DFT results

Calculations on Ti$_4$Ru$_3$Al (Pmmm, no. 47) with r²SCAN yield a ρλ figure of merit along the worst transport axis of 30.7 ×10⁻¹⁶ Ω m². Calculations on ScPSe (P4/nmm, no. 129) with r²SCAN yield a ρλ figure of merit along the worst transport axis of 99.3 ×10⁻¹⁶ Ω m². Calculations on Bi$_2$Ge$_3$Te$_6$ (R3m, no. 160) with r2SCAN+rVV10 yield a ρλ figure of merit along the worst transport axis of 280 ×10⁻¹⁶ Ω m². With r2SCAN+rVV10, we obtain for Y3AuTe2 (Fddd) a ρλ figure of merit along the worst transport axis of 52.2 ×10⁻¹⁶ Ω m². With r²SCAN, we obtain for La$_2$Cu$_3$AuGa$_4$ (P$\bar{4}$m2, no. 115) a ρλ figure of merit along the worst transport axis of 16.4 ×10⁻¹⁶ Ω m². Calculations on SrInP (Pnma, no. 62) with r2SCAN+rVV10 yield a ρλ figure of merit along the worst transport axis of 260 ×10⁻¹⁶ Ω m². Calculations on LaCo$_2$C$_2$ (I4/mmm, no. 139) with r²SCAN yield a ρλ figure of merit along the worst transport axis of 17.3 ×10⁻¹⁶ Ω m². With r²SCAN, we obtain for Sr$_2$PtAu (Amm2, no. 38) a ρλ figure of merit along the worst transport axis of 35.3 ×10⁻¹⁶ Ω m². Calculations on La$_6$Ga$_2$Bi (Immm, no. 71) with r²SCAN yield a ρλ figure of merit along the worst transport axis of 62.9 ×10⁻¹⁶ Ω m² and a degree of spin polarization of the current of 35 %. With r²SCAN, we obtain for MgCoGa$_5$ (P4/mmm, no. 123) a ρλ figure of merit along the worst transport axis of 13.0 ×10⁻¹⁶ Ω m². With r²SCAN, we obtain for V$_2$W$_3$Mo (C2/m, no. 12) a ρλ figure of merit along the worst transport axis of 12.2 ×10⁻¹⁶ Ω m². With r²SCAN, we obtain for CaLa$_3$Ga$_4$ (P4/mmm, no. 123) a ρλ figure of merit along the worst transport axis of 20.1 ×10⁻¹⁶ Ω m². With r²SCAN, we obtain for Au$_5$Zn$_2$Ga$_2$ (C2/m, no. 12) a ρλ figure of merit along the worst transport axis of 15.3 ×10⁻¹⁶ Ω m². With r²SCAN, we obtain for Y$_{10}$RhAl$_3$ (P6$_3$/mmc, no. 194) a ρλ figure of merit along the worst transport axis of 75.8 ×10⁻¹⁶ Ω m². With r²SCAN, we obtain for MgNiSn (P4/nmm, no. 129) a ρλ figure of merit along the worst transport axis of 12.6 ×10⁻¹⁶ Ω m². Calculations on AgAu$_6$Sn (Amm2, no. 38) with r²SCAN yield a ρλ figure of merit along the worst transport axis of 13.0 ×10⁻¹⁶ Ω m².